Computed values

| compound | space group | case | functional | Sommerfeld coefficient γ [mJ/(mol K²)] |
|---|---|---|---|---|
| Co2B3 | P63/mmc | - | PBEsol+DMFT | 6.820 |
| monoclinic Mo3 Se4 Te4 V1 | Pm | ε_[010] = -3%, uniaxial | PBEsol+DMFT | 14.69 |
| tetragonal Ti2Sn intermetallic | I4/mmm | [001], [100] shear strain component = +3.6% | PBEsol+DMFT | 9.900 |
| orthorhombic TiPtCu2 intermetallic | Cmcm | - | PBEsol+DMFT | 10.716 |
| barium palladium arsenide (BaPdAs) | - | thin film exposing the (11-20) face, ≈9 Å thick, Pd → Pt substitution at the outermost Pd sites | PBEsol+DMFT | 6.474 |
| hexagonal Ru3Ni intermetallic | P63/mmc | at 8 GPa | PBEsol+DMFT | 13.356 |
| orthorhombic vanadium platinum boride (V3PtB4) | Pmmm | +3% (001) biaxial strain, out-of-plane dimension fixed | PBEsol+DMFT | 22.408 |
| L12 TiNi3 | - | - | PBEsol+DMFT | 3.540 |
| orthorhombic As1 Fe2 N1 Sr1 | Cmcm | - | PBEsol+DMFT | 18.075 |
| orthorhombic nickel telluride (Ni3Te2) | Cmcm | - | PBEsol+DMFT | 10.995 |
| FeGa4Al | I4/mcm | +3% uniaxial strain along [110] | PBEsol+DMFT | 16.518 |
| hexagonal Co12NiPd3 intermetallic | P-6m2 | - | PBEsol+DMFT | 300.8 |
| monoclinic Ca2ReNi2 intermetallic | C2/m | at the lattice parameters of Ca2MnNi2 | PBEsol+DMFT | 13.785 |
| tetragonal RuCu3Al5 intermetallic | I-4m2 | under uniaxial strain of +2.4% in the [100] direction, other dimensions fixed | PBEsol+DMFT | 12.699 |
| rhombohedral chromium nitride (Cr3N2) | R-3m | - | PBEsol+DMFT | 13.705 |
| monoclinic Co3PtNi4 intermetallic | Cm | - | PBEsol+DMFT | 152.56 |